crystal; space group; system; theory; result
Cr3Co; Pm-3n; -0.8% uniaxial deformation along [001]; PBEsol+DMFT; electronic heat capacity coefficient γ 26.296 mJ/(mol K²)
NaGaTe2; I4/mcm; -; r2SCAN+rVV10; "isochoric heat capacity (50 K) 50.0 J/(mol K); isochoric heat capacity (100 K) 78.8 J/(mol K); isochoric heat capacity (200 K) 93.2 J/(mol K); isochoric heat capacity (298 K) 96.8 J/(mol K); isochoric heat capacity (600 K) 99.2 J/(mol K); isochoric heat capacity (1000 K) 99.6 J/(mol K)"
TlCl2; I41/a; -; r2SCAN+rVV10; "isochoric heat capacity (50 K) 41.7 J/(mol K); isochoric heat capacity (100 K) 57.9 J/(mol K); isochoric heat capacity (200 K) 69.0 J/(mol K); isochoric heat capacity (298 K) 72.0 J/(mol K); isochoric heat capacity (600 K) 74.1 J/(mol K); isochoric heat capacity (1000 K) 74.7 J/(mol K)"
TaCoPt2Al4; P4/mmm; constrained to the TaCoNi2Al4 lattice; PBEsol+DMFT; electronic heat capacity coefficient γ 14.792 mJ/(mol K²)
CuHfSnS3; Pmma; -; r2SCAN+rVV10; "energy above hull 106 meV/atom; cohesive energy 4.90 eV/atom; states at Fermi level 0.21 per eV per atom; unenhanced Sommerfeld coefficient 2.94 mJ/(mol K²); density 5.99 g/cm³; formation energy with spin-orbit coupling -0.976 eV/atom"
Na2PbI4; Cmmm; -; r2SCAN+rVV10; "vibrational entropy (50 K) 86.1 J/(mol K); vibrational entropy (100 K) 179.2 J/(mol K); vibrational entropy (200 K) 291.2 J/(mol K); vibrational entropy (298 K) 359.1 J/(mol K); vibrational entropy (600 K) 480.2 J/(mol K); vibrational entropy (1000 K) 569.1 J/(mol K)"
Y2Ni2Zn3; C2/m; -; DFT-r2SCAN; "energy above hull 1 meV/atom; cohesive energy 3.57 eV/atom; states at Fermi level 0.49 per eV per atom; unenhanced Sommerfeld coefficient 8.12 mJ/(mol K²); density 6.81 g/cm³"
CeV2Al20; Fd-3m; -; DFT-r2SCAN; "energy above hull 0.0 meV/atom; cohesive energy 3.94 eV/atom; states at Fermi level 0.38 per eV per atom; unenhanced Sommerfeld coefficient 20.7 mJ/(mol K²); density 3.46 g/cm³"